Calculated properties

r2SCAN+U gives K5Ti3F14 (space group P4/mnc) a conventional cell volume of 695.6 Å³ and a number of atoms in the cell of 44.
DFT (LDA) gives Ta3W2Mo (space group Cmm2) a volume of the unit cell of 193.9 Å³ and a number of formula units Z of 2.
r2SCAN+rVV10 gives KGeBr3 (space group P213) a cell volume V (20 atoms) of 723.8 Å³.
r2SCAN+U gives Na2NiHfO4 (space group P2/c) a unit cell volume of 181.0 Å³, a number of atoms in the cell of 16 and a volume per atom of 11.31 Å³.
r2SCAN+rVV10 predicts that Ga3AlSbAs3 (space group P63mc) has a unit cell volume of 383.8 Å³ and a number of formula units Z of 2.
DFT-r2SCAN gives Na3TeF (space group Pm-3m) a unit cell volume of 101.7 Å³ and a number of atoms in the cell of 5.
DFT-PBEsol predicts that CrNbS2O10 (space group P4) has a unit-cell volume of 158.1 Å³ and a number of formula units Z of 1.
DFT-r2SCAN predicts that LaMn2Si (space group R3m) has a unit cell volume (hexagonal axes) of 249.4 Å³ and a number of atoms in the cell of 12.
PET-OMAD-S (machine-learned potential) predicts that CaTi2Ga4 (space group I4/mmm) has a conventional cell volume of 241.2 Å³ and a number of atoms in the cell of 14.
r2SCAN+D3(BJ) gives As2SeSCl2 (space group Pm) a cell volume V (Z = 1) of 144.1 Å³.
r2SCAN+U predicts that CuCdO2 (space group P2/c) has a volume of the unit cell of 838.8 Å³ and a number of atoms in the cell of 72.
rVV10 gives TiHf3S5Se3 (space group P3m1) a unit cell volume of 280.6 Å³ and a number of atoms in the cell of 12.